Simulation summary

When CuSb3(PO4)6 [R3] (at 600 K) is calculated with r2SCAN meta-GGA, the a-axis phonon thermal conductivity κph is 1.3 W m-1 K-1, the lattice thermal conductivity κl in the b direction is 1.3 W m-1 K-1 and the κL along c is 1.3 W m-1 K-1.
When CaSnN2 [R-3m] (at 600 K) is calculated with r2SCAN meta-GGA, the a-axis phonon thermal conductivity κph is 8.5 W m-1 K-1, the lattice thermal conductivity κl in the b direction is 8.5 W m-1 K-1 and the κL along c is 5.8 W m-1 K-1.
We ran r2SCAN meta-GGA on Ag3Cu3P2S8 [P1] (at 300 K) and found that its phonon thermal conductivity is 0.60 W m-1 K-1, its lattice contribution to thermal conductivity in the isotopically pure limit is 0.60 W m-1 K-1, its lattice thermal conductivity at a crystallite size of 100 nm is 0.48 W m-1 K-1, its lattice contribution to the thermal diffusivity is 0.31 mm²/s, its volumetric specific heat at constant volume is 1.93 MJ/(m³ K) and its heat-capacity-weighted anharmonic linewidth (% of frequency) is 6.2.
We ran r²SCAN+U on ZnInMoO4 [Imma] (at 600 K) and found that its a-axis phonon thermal conductivity κph is 10 W m-1 K-1, its lattice thermal conductivity κl in the b direction is 8.8 W m-1 K-1 and its κL along c is 10 W m-1 K-1.
When Th2PON [P3m1] (at 600 K) is calculated with r2SCAN meta-GGA, the phonon thermal conductivity is 6.6 W m-1 K-1, the lattice contribution to thermal conductivity in the isotopically pure limit is 6.6 W m-1 K-1, the lattice thermal conductivity at a crystallite size of 100 nm is 4.2 W m-1 K-1, the lattice contribution to the thermal diffusivity is 3.2 mm²/s, the volumetric specific heat at constant volume is 2.06 MJ/(m³ K) and the heat-capacity-weighted anharmonic linewidth (% of frequency) is 2.5.
We ran r2SCAN meta-GGA on Tb3FeAlS7 [P63] (at 300 K) and found that its a-axis phonon thermal conductivity κph is 0.60 W m-1 K-1, its lattice thermal conductivity κl in the b direction is 0.60 W m-1 K-1 and its κL along c is 0.91 W m-1 K-1.
We ran r2SCAN meta-GGA on Ba3Rh2MoO9 [P63/mmc] (at 300 K) and found that its phonon thermal conductivity is 4.3 W m-1 K-1, its lattice contribution to thermal conductivity in the isotopically pure limit is 4.4 W m-1 K-1, its lattice thermal conductivity at a crystallite size of 100 nm is 3.3 W m-1 K-1, its lattice contribution to the thermal diffusivity is 1.8 mm²/s, its volumetric specific heat at constant volume is 2.44 MJ/(m³ K) and its heat-capacity-weighted anharmonic linewidth (% of frequency) is 1.3.
When Ba4Te3Se [Pmmm] (at 300 K) is calculated with r²SCAN+rVV10, the a-axis phonon thermal conductivity κph is 4.3 W m-1 K-1, the lattice thermal conductivity κl in the b direction is 4.6 W m-1 K-1 and the κL along c is 4.3 W m-1 K-1.
We ran r2SCAN meta-GGA on half-Heusler TiPdSn (at 300 K) and found that its phonon thermal conductivity is 15 W m-1 K-1, its lattice contribution to thermal conductivity in the isotopically pure limit is 15 W m-1 K-1, its lattice thermal conductivity at a crystallite size of 100 nm is 7.0 W m-1 K-1, its lattice contribution to the thermal diffusivity is 7.3 mm²/s, its volumetric specific heat at constant volume is 1.99 MJ/(m³ K) and its heat-capacity-weighted anharmonic linewidth (% of frequency) is 0.57.
We ran r2SCAN meta-GGA on WC-type NbN (at 600 K) (remark: metallic, and in good metals electrons carry most of the heat; by PBEsol, their part is 24 W/(m K) at 300 K; the lattice part leaves out scattering by electrons, so may be too high) and found that its phonon thermal conductivity is 80 W m-1 K-1, its lattice contribution to thermal conductivity in the isotopically pure limit is 80 W m-1 K-1, its lattice thermal conductivity at a crystallite size of 100 nm is 37 W m-1 K-1, its lattice contribution to the thermal diffusivity is 23 mm²/s, its volumetric specific heat at constant volume is 3.50 MJ/(m³ K) and its heat-capacity-weighted anharmonic linewidth (% of frequency) is 0.49.
When LuYO2(O2) [Cm] (at 600 K) is calculated with r2SCAN meta-GGA, the phonon thermal conductivity is 7.2 W m-1 K-1, the lattice contribution to thermal conductivity in the isotopically pure limit is 7.2 W m-1 K-1, the lattice thermal conductivity at a crystallite size of 100 nm is 5.2 W m-1 K-1, the lattice contribution to the thermal diffusivity is 2.3 mm²/s, the volumetric specific heat at constant volume is 3.09 MJ/(m³ K) and the heat-capacity-weighted anharmonic linewidth (% of frequency) is 3.0.
When Ba3AlSb3 [Cmce] (at 600 K) is calculated with r²SCAN+rVV10, the phonon thermal conductivity is 0.65 W m-1 K-1, the lattice contribution to thermal conductivity in the isotopically pure limit is 0.65 W m-1 K-1, the lattice thermal conductivity at a crystallite size of 100 nm is 0.54 W m-1 K-1, the lattice contribution to the thermal diffusivity is 0.60 mm²/s, the volumetric specific heat at constant volume is 1.07 MJ/(m³ K) and the heat-capacity-weighted anharmonic linewidth (% of frequency) is 3.3.
We ran r2SCAN meta-GGA on InP3O9 [Cc] (at 300 K) and found that its phonon thermal conductivity is 1.6 W m-1 K-1, its lattice contribution to thermal conductivity in the isotopically pure limit is 1.6 W m-1 K-1, its lattice thermal conductivity at a crystallite size of 100 nm is 1.3 W m-1 K-1, its lattice contribution to the thermal diffusivity is 0.82 mm²/s, its volumetric specific heat at constant volume is 1.95 MJ/(m³ K) and its heat-capacity-weighted anharmonic linewidth (% of frequency) is 3.2.
We ran r2SCAN meta-GGA on high-pressure UO3 (at 600 K) and found that its phonon thermal conductivity is 2.1 W m-1 K-1, its lattice contribution to thermal conductivity in the isotopically pure limit is 2.1 W m-1 K-1, its lattice thermal conductivity at a crystallite size of 100 nm is 1.9 W m-1 K-1, its lattice contribution to the thermal diffusivity is 0.73 mm²/s, its volumetric specific heat at constant volume is 2.87 MJ/(m³ K) and its heat-capacity-weighted anharmonic linewidth (% of frequency) is 5.2.
When ordered Ga0.25Al1.75O3 [R-3] (at 600 K) is calculated with r2SCAN meta-GGA, the phonon thermal conductivity is 9.1 W m-1 K-1, the lattice contribution to thermal conductivity in the isotopically pure limit is 9.1 W m-1 K-1, the lattice thermal conductivity at a crystallite size of 100 nm is 6.6 W m-1 K-1, the lattice contribution to the thermal diffusivity is 2.1 mm²/s, the volumetric specific heat at constant volume is 4.24 MJ/(m³ K) and the heat-capacity-weighted anharmonic linewidth (% of frequency) is 2.1.
When L21 Co2MnSi (at 600 K) is calculated with r2SCAN meta-GGA (remark: metallic, and in good metals electrons carry most of the heat; by PBEsol, their part is 67 W/(m K) at 300 K; the lattice part leaves out scattering by electrons, so may be too high), the phonon thermal conductivity is 14 W m-1 K-1, the lattice contribution to thermal conductivity in the isotopically pure limit is 14 W m-1 K-1, the lattice thermal conductivity at a crystallite size of 100 nm is 12 W m-1 K-1, the lattice contribution to the thermal diffusivity is 3.9 mm²/s, the volumetric specific heat at constant volume is 3.68 MJ/(m³ K) and the heat-capacity-weighted anharmonic linewidth (% of frequency) is 0.83.